Calculated properties

* Co3Mg2Ge in P6_3/mmc, hexagonal: r²SCAN + spin-orbit coupling magnetic anisotropy energy density 1.67 MJ/m³, magnetocrystalline anisotropy energy 0.29 meV per magnetic atom
* FeRh4AgGa2 in P4/mmm: r²SCAN + spin-orbit coupling magnetic anisotropy energy density -0.97 MJ/m³, magnetocrystalline anisotropy energy -0.68 meV per magnetic atom, spin magnetization μ₀M 0.50 T
* MnZnCl4 in P2/m, monoclinic: r²SCAN + spin-orbit coupling magnetic anisotropy energy density 0.055 MJ/m³, magnetocrystalline anisotropy energy 0.045 meV per magnetic atom
* Fe9Sc2La in R-3m, rhombohedral: r²SCAN + spin-orbit coupling magnetic anisotropy energy density -0.60 MJ/m³, magnetocrystalline anisotropy energy -0.075 meV per magnetic atom, spin magnetization μ₀M 1.23 T
* hexagonal GaNiMn in P6_3/mmc, hexagonal: r²SCAN + spin-orbit coupling magnetic anisotropy energy density 0.88 MJ/m³, magnetic hardness parameter κ 0.89, upper limit of the energy product 279 kJ/m³, spin magnetization μ₀M 1.18 T
* SrCoP2O8 in C2/m, monoclinic: r²SCAN + spin-orbit coupling magnetic anisotropy energy density 0.15 MJ/m³, magnetocrystalline anisotropy energy 0.13 meV per magnetic atom
* Pt6Ni5Mn in Cmmm, orthorhombic: r²SCAN + spin-orbit coupling magnetic anisotropy energy density 2.17 MJ/m³, magnetocrystalline anisotropy energy 0.36 meV per magnetic atom, magnetic anisotropy field HK 7.1 T, magnetic hardness parameter κ 2.15, upper limit of the energy product 118 kJ/m³, spin magnetization μ₀M 0.77 T
* HfCrAgS4 in Imma, orthorhombic: r²SCAN + spin-orbit coupling magnetic anisotropy energy density 0.036 MJ/m³